DFT results

amorphous LaAlO3, C on Al's site, mean over sites by HSE06 (remark: this method failed its lab check; a learned potential made the glass) -> transition level above valence band (+1/0) 4.58 eV, transition level below conduction band (+1/0) 0.69 eV, transition level above valence band (0/-1) 3.28 eV, transition level below conduction band (0/-1) 1.98 eV, transition level above valence band (+1/-1) 3.93 eV, transition level below conduction band (+1/-1) 1.33 eV
K2YAsO4 (space group #10) by r²SCAN (remark: doubtful) -> mean electron effective mass 0.57 m_e
TaGa2 (space group Cmcm) by r²SCAN -> states at the Fermi level 0.32 per eV per atom
GdNi4B (space group P6/mmm), (0001) surface, ending in GdNi2 over 3 Ni by r²SCAN -> work function 4.02 eV